{"compound": "Co2V2O7", "space_group": "C2/m", "method": "r2SCAN+U", "distance to the next valence band of its spin [eV]": 0.05}
{"compound": "K2Hg2IrO6", "space_group": "C2/m", "method": "r²SCAN", "distance to the next valence band of its spin [eV]": 0.00}
{"compound": "perovskite GdGaO3", "method": "r²SCAN", "distance to the next valence band of its spin [eV]": 0.00}
{"compound": "ScMoO4", "space_group": "Pbcn", "method": "r2SCAN+U", "distance to the next valence band of its spin [eV]": 0.00}
{"compound": "TlBiMnCl6", "space_group": "P-31c", "method": "r2SCAN+U+rVV10", "distance to the next valence band of its spin [eV]": 0.00}
{"compound": "AgCuNp2O8", "space_group": "P-1", "method": "r²SCAN", "distance to the next valence band of its spin [eV]": 0.03}
{"compound": "Li4CoHfO6", "space_group": "C2", "method": "r2SCAN+U", "distance to the next valence band of its spin [eV]": 0.05}
{"compound": "Cs3UF6", "space_group": "C2/m", "method": "r2SCAN+U", "distance to the next valence band of its spin [eV]": 0.00}
{"compound": "Ba4Mn3CmO12", "space_group": "C2/m", "method": "r2SCAN+U", "distance to the next valence band of its spin [eV]": 0.13}
{"compound": "LiFePuO6", "space_group": "P42nm", "method": "r²SCAN", "distance to the next valence band of its spin [eV]": 0.00}
{"compound": "O", "space_group": "P42/mnm", "method": "r2SCAN+rVV10", "distance to the next valence band of its spin [eV]": 0.00}
{"compound": "K2PuF7", "space_group": "C2/c", "method": "r²SCAN", "distance to the next valence band of its spin [eV]": 0.00, "distance to the valence top of the other spin [eV]": 0.72}
{"compound": "C6H8MnN10O2", "space_group": "Aea2", "method": "r2SCAN+rVV10", "distance to the next valence band of its spin [eV]": 0.14}
{"compound": "Ba2CoUO6", "space_group": "Fm-3m", "method": "r2SCAN+U", "distance to the next valence band of its spin [eV]": 0.00}
{"compound": "KIrF5", "space_group": "C2/c", "method": "r²SCAN", "distance to the next valence band of its spin [eV]": 0.00}
{"compound": "NiBr2", "space_group": "R-3m", "method": "r2SCAN+U+rVV10", "distance to the next valence band of its spin [eV]": 0.00}